{"compound": "MgSc2ZrN4", "space_group": "I-42m, No. 121", "method": "LDA", "volume of the unit cell [Å³]": 222.8, "number of atoms in the cell": 16, "volume per atom [Å³]": 13.93}
{"compound": "Gd2Ir6C", "space_group": "Fm-3m, No. 225", "method": "r²SCAN", "volume of the unit cell [Å³]": 553.7, "number of atoms in the cell": 36}
{"compound": "IrCo2Ga3", "space_group": "P4/mmm, No. 123", "method": "GGA-PBEsol", "volume of the unit cell [Å³]": 73.53, "number of formula units Z": 1, "volume per atom [Å³]": 12.25}
{"compound": "K2Ni3F8", "space_group": "C2/m", "method": "r²SCAN+U", "volume of the unit cell (Z = 2) [Å³]": 385.3}
{"compound": "K2ZnCdSTe2", "space_group": "Cm, No. 8", "method": "PET-OMAD-S (machine-learned potential)", "volume of the unit cell [Å³]": 431.4, "number of atoms in the cell": 14}
{"compound": "GeSb2Se4", "space_group": "I-4m2", "method": "LDA", "volume of the unit cell [Å³]": 350.4, "number of atoms in the cell": 14}
{"compound": "Zr3Si4C7", "space_group": "R3m, No. 160", "method": "r²SCAN", "volume of the unit cell (hexagonal axes) [Å³]": 540.1, "number of atoms in the cell": 42}
{"compound": "ordered In0.4Ga0.6As0.6Sb0.4", "space_group": "R3m, No. 160", "method": "PBEsol+D3(BJ)", "volume of the unit cell (hexagonal axes) [Å³]": 791.7, "number of atoms in the cell": 30, "volume per atom [Å³]": 26.39}
{"compound": "RbLiPb2Te3", "space_group": "R3m, No. 160", "method": "r²SCAN+rVV10", "volume of the unit cell (hexagonal axes, 21 atoms) [Å³]": 721.8}
{"compound": "Cr3Sn", "space_group": "Pm-3n, No. 223", "method": "r²SCAN", "volume of the unit cell (8 atoms) [Å³]": 107.6}
{"compound": "BaTiPCl", "space_group": "R3m, No. 160", "method": "GGA-PBEsol", "volume of the unit cell (hexagonal axes, Z = 3) [Å³]": 274.8}
{"compound": "HfZr3Au4Al4", "space_group": "Imm2", "method": "r²SCAN+D3(BJ)", "volume of the unit cell [Å³]": 439.0, "number of formula units Z": 2}